According to r2SCAN, Be3 Dy1 Ir2 (P6/mmm, no. 191) (remark: 4f moments left out; the magnetic order is undecided) has a magnetic moment of 0.39 μB/formula unit. At the PBEsol level, Co1 Fe1 Mn1 Pd1 (Amm2, no. 38) (remark: another spin order may be lower) shows a magnetic moment of 8.73 μB/formula unit. According to rev-vdW-DF2, Cu3Ga3Al2(NH3)2Se9 (C2) has a magnetic moment of 0.00 μB/formula unit. At the r2SCAN level, Ge5 Ru3 Y2 (Ibam, no. 72) shows a magnetic moment of 0.00 μB/formula unit. At the PBE+D3 level, B2 YRh (Pm-3m) shows a magnetic moment of 0.00 μB/formula unit. At the r2SCAN+rVV10 level, Au1 Cl2 Tl1 (C2/m, no. 12) shows a magnetic moment of 0.00 μB/formula unit. According to PBE+U, As1 Gd4 Ni1 (P4/mcc, no. 124) (remark: another spin order may be lower) has a magnetic moment of 30.99 μB/formula unit. At the HSE06 level, Ba2 Mn1 O6 Sr1 (Fm-3m, no. 225) (remark: another spin order may be lower) shows a magnetic moment of 1.0 μB/formula unit.